DFT results

Sr2HfNbSe6 (P4/mmm) by HSE06 -> DOS near E$_{F}$ (about ±0.2 eV) 0.207 states/eV per atom
Sr$_{2}$Se$_{3}$ (I4$_{1}$md, tetragonal), under an applied pressure of 3 GPa by PET-OMat-S (machine-learned potential) -> minimum optical phonon frequency ω$_{min}$ at the Γ point (imaginary modes negative) 34.06 cm-1